| formula | space group | case | theory | remark | result |
|---|---|---|---|---|---|
| BaZnAsF | P4/nmm, no. 129 | O at the As position (O_As) | r²SCAN with HSE06 band edges | - | transition level ε(+1/0) measured from the VBM 0.99 eV; transition level ε(+1/0) measured down from the CBM 0.01 eV |
| InAs1−xSbx (x = 0.375)–In0.6875Al0.3125As0.375Sb0.625 heterointerface, (001) orientation, at the in-plane lattice constant of InAs0.625Sb0.375 | - | - | HSE06+SOC | a layer has next to no gap | barrier height for electrons going from the first layer to the second layer 0.556 eV; barrier height for holes going from the first layer to the second layer -0.003 eV; calculated band gap E_g of the first layer 0.005 eV; calculated band gap E_g of the second layer 0.558 eV |
| Zr3Pt electrode on amorphous SiO2 | - | - | r²SCAN with HSE06 band edges | a learned potential made the glass; doubtful | hole Schottky barrier 5.556 eV |
| CuCd2InSe4 | Cm, no. 8 | biaxial ε_∥ = -1%, (010) plane | DFT-PBEsol | - | lowest q = 0 optical phonon frequency ν_opt (minus sign if imaginary) 34.23 cm⁻¹ |
| ordered Sn0.6Ge0.4Se2 | P-3m1, no. 164 | - | SOGGA | doubtful: it includes the strain energy of another functional's geometry | E_f -0.23 eV per atom |
| vistepite (Mn4SnH2Si4B2O18) | - | - | r²SCAN+U | - | energy above the hull (EAH) 0.0 meV/atom; D_calc 3.71 g/cc; spin-orbit-corrected formation energy per atom -2.500 eV per atom |
| Rb2USb2S6 | C2/m, no. 12 | - | DFT-HSE06 | - | calculated VBM–CBM gap 2.20 eV |
| Hf3Zr2Ge3 | P63/mcm, no. 193 | - | DFT-r2SCAN | - | main component V_zz of the EFG tensor at Hf -17.8 ×10²¹ V/m²; Hf-site field-gradient asymmetry parameter 0.15; magnitude of e²qQ/h at the Hf site 1453 MHz; frequency of the uppermost Hf NQR line 311 MHz; main component V_zz of the EFG tensor at Zr 4.13 ×10²¹ V/m²; Zr-site field-gradient asymmetry parameter 0.00 |
| C8H12Cl2N4Zn | P-1 | - | r²SCAN+rVV10 | - | E_f -0.24 eV per atom |
| FrK2CrO4 | I-42m, no. 121 | (100) surface, d_slab = 12.7 Å | DFT-r2SCAN | - | average distance from each atom to its closest neighbor 2.087 Å; film thickness (nucleus to nucleus) 11.26 Å; smallest interatomic separation 1.668 Å |
| cubic ZnSe(111)B with a hexagonal Hf5Ge3(0001) overlayer, coincidence cell 3 | - | - | r²SCAN+rVV10 | this method failed a lab check: work of separation | separation work 2.45 J/m² |
| thallium tetrafluoroaluminate (TlAlF4) | C2/c, no. 15 | - | DFT-r2SCAN | - | main component V_zz of the EFG tensor at Tl -4.63 ×10²¹ V/m²; Tl-site field-gradient asymmetry parameter 0.22; main component V_zz of the EFG tensor at Al -2.37 ×10²¹ V/m²; Al-site field-gradient asymmetry parameter 0.06; magnitude of e²qQ/h at the Al site 8.39 MHz; frequency of the uppermost Al NQR line 2.52 MHz |